Computed values

cuprite cuprous oxide, Na-Cl pair (Na$_{Cu}$–Cl$_{O}$) by HSE => spin magnetic moment in the +1 charge state 0 Bohr magnetons
CaSe$_2$ (Pa-3) by r²SCAN+rVV10 => energy spacing of the two uppermost valence bands 0.00 eV